crystal	functional	barrier height for holes going from CdF2 to Si [eV]	barrier height for electrons going from Si to CdF2 [eV]	expt.
Fm-3m CdF2(111) on Fd-3m Si(111), fit 3	r2SCAN+rVV10 with HSE06 band edges	-4.25	-0.136	the interface of Si with CdF2: conduction band offset = 0.6 eV (Si's edge is the higher, film, across a thin CaF2 layer on Si(111), XPS)